DFT results

formula, symmetry, case, theory, remark, result
AgBiS₂, No. 166, Bi vacancy (V_Bi), r²SCAN with HSE06 band edges, -, (+1/−3) level relative to the valence band maximum 0.24 eV; (+1/−3) level's depth below the conduction band minimum 0.87 eV
NaTa₃O₈, No. 72, "O vacancy (V_O), 16k site at (0.19, 0.36, 0.3)", DFT-HSE06, further charges may be stable, (+2/+1) level relative to the valence band maximum 3.69 eV; (+2/+1) level's depth below the conduction band minimum 0.54 eV
Ca₅SeS₄, No. 12, "S vacancy (V_S), atomic position 4i: 0.4, 0, 0.1", r²SCAN with HSE06 band edges, further charges may be stable, (+2/+1) level relative to the valence band maximum 1.55 eV; (+2/+1) level's depth below the conduction band minimum 1.68 eV; (+1/0) level relative to the valence band maximum 2.65 eV; (+1/0) level's depth below the conduction band minimum 0.58 eV
SrCaSe2, P4/nmm, Sr vacancy, r²SCAN+rVV10 with HSE06 band edges, -, (−1/−2) level relative to the valence band maximum 1.00 eV; (−1/−2) level's depth below the conduction band minimum 2.00 eV